First-principles data

Task: estimate the rSCAN result for LiAgTaNbO6 (R3, no. 146).
Answer: unit cell volume (hexagonal axes) 349.3 Å³ and number of atoms in the cell 30

Task: estimate the r2SCAN meta-GGA result for Al32SbN31 (P-43m, no. 215).
Answer: unit cell volume 693.1 Å³ and number of atoms in the cell 64

Task: estimate the MACE-MPA-0 (machine-learned potential) result for Sc4PtNi2Ga (R-3m, no. 166).
Answer: unit cell volume (hexagonal axes, Z = 3) 412.8 Å³

Q: What does r2SCAN meta-GGA give for AgBiO2 (P21/m, no. 11)?
A: The unit cell volume is 143.2 Å³, the number of formula units Z is 2 and the volume per atom is 17.90 Å³.

Q: What does r2SCAN+rVV10 give for defect chalcopyrite MnGa2S4?
A: The unit cell volume is 300.0 Å³ and the number of formula units Z is 2.

Q: What does r2SCAN+rVV10 give for PtSn3S8 (R-3m)?
A: The unit cell volume (hexagonal axes, 36 atoms) is 809.3 Å³.

Task: estimate the r2SCAN+D3(BJ)-ATM result for W2MoSiGe5 (C2, no. 5).
Answer: unit cell volume 263.2 Å³ and number of formula units Z 2

Task: estimate the r2SCAN meta-GGA result for cubic SrMn7O12.
Answer: unit cell volume 405.7 Å³ and number of atoms in the cell 40

Task: estimate the r2SCAN meta-GGA result for CsBiMgF6 (Imma, no. 74).
Answer: unit cell volume (36 atoms) 658.8 Å³

Q: What does CHGNet 0.3.0 (machine-learned potential) give for CrN (P-6m2, no. 187)?
A: The unit cell volume is 16.11 Å³, the number of formula units Z is 1 and the volume per atom is 8.057 Å³.

Q: What does DFT (PBE) give for AlAg3 (Pm-3m)?
A: The unit cell volume (4 atoms) is 68.55 Å³.

Q: What does r2SCAN meta-GGA give for Cs2HfF6 (P-3m1, no. 164)?
A: The unit cell volume is 175.8 Å³, the number of atoms in the cell is 9 and the volume per atom is 19.53 Å³.